Computed values

compound; symmetry; system; method; remark; result
SrZrN2; #141; -; r2SCAN; -; "E_above_hull 212 meV atom⁻¹; E_coh per atom 5.62 eV/atom; mass per unit volume 5.82 g/cm3"
SrAg5In; #119; -; r2SCAN; -; "ρ_ab (phonon-limited, 300 K) 16.70 μΩ cm; ρ_c (phonon-limited, 300 K) 19.81 μΩ cm; electron-phonon interaction constant lambda 0.344; electronic MFP λ_e (T = 300 K) 10.54 nm"
Im-3m K(110)/Fm-3m PtIn2(110) interface; -; -; r2SCAN+rVV10; -; "work of separation 1.01 J m-2; closest atomic contact across the interface 3.09 Å; contact potential across the interface -2.00 eV"
Fe13Pt3; #38; -; r2SCAN; -; "mass per unit volume 10.76 g/cm3; energy relative to competing phases 33 meV atom⁻¹; E_coh per atom 4.99 eV/atom; electronic DOS g(E_F) 0.53 per eV per atom"
CuAlSnSe4; #74; -; r2SCAN; -; "E_above_hull 17 meV atom⁻¹; E_coh per atom 3.58 eV/atom; mass per unit volume 5.58 g/cm3; ΔE_f with SOC -0.593 eV/atom"
amorphous Ga74Al26 oxide; -; -; r2SCAN; a learned potential made the glass; DC dielectric constant 10.594
MgAg4Sb; C2/m; -; r2SCAN; -; DOS(E_F) 0.25 per eV per atom
Ca7PbZn24O32; #1; no spin; B3LYP; -; computed energy gap 2.20 eV
Rb2ThSi3O9; #176; -; r2SCAN; -; "electronic part of the relative permittivity (ε_el) 2.63; ε_ion 5.43; RI 1.62; n_max − n_min 0.030; sub-bandgap reflectance 0.056; high-frequency polarizability α_∞ 20.7 Å³ per formula unit"
Rh–InAlP2(110) interface; -; -; r2SCAN with HSE06 band edges; "this method failed a lab check: a barrier's change between two contacts on one III–V crystal; this method failed a lab check: a barrier's change between two nitrides or other such compounds on Si or Ge"; "electron barrier height 1.11 eV; hole barrier height 1.12 eV"
YbPdSb; F-43m; -; r2SCAN; -; "free-carrier plasma frequency 3.40 eV; RMS Fermi velocity 1.81 ×10⁵ m/s; ρ_0λ product 16.7 ×10⁻¹⁶ Ω m²; transport spin polarisation 29 %"
Mo3Cu; #223; -; EAM (force field); -; "longitudinal acoustic velocity (polycrystalline average) 5.881 km/s; polycrystalline transverse sound velocity 3.190 km/s; Debye temperature from elastic wave velocities 425.1 K"
PtVSe5; #63; -; r2SCAN+rVV10; -; "real permittivity ε′ at 633 nm 5.9; optical dielectric constant (imaginary part, 633 nm) 14"
CsPaO3; Pm-3m; -; r2SCAN; -; "m*_DOS (electrons) 23 m_e; effective density of states in the conduction band at room temperature 2.8e+21 cm^-3; energy separation between the two lowest conduction bands 0.09 eV; m_h* 0.89 m_e; m*_DOS,h 2.0 m_e; effective DOS N_v (T = 300 K) 7.2e+19 cm^-3"
half-Heusler TiNiSn; F-43m; (111) surface; r2SCAN+rVV10; from the mean of two faces 0.6 eV apart; "depth of the conduction band minimum below the vacuum level in semilocal DFT 3.64 eV; surface ionization potential (semilocal DFT) 4.18 eV"
NaBa3BiO6; #167; -; r2SCAN; -; "occupation n_5p per Ba atom 5.9; mean energy of the filled barium 5p states measured from the valence band edge -10.47 eV; occupation n_6s per Bi atom 1.0; mean energy of the filled bismuth 6s states measured from the valence band edge -7.84 eV; occupation n_6p per Bi atom 1.2; mean energy of the filled bismuth 6p states measured from the valence band edge -3.07 eV"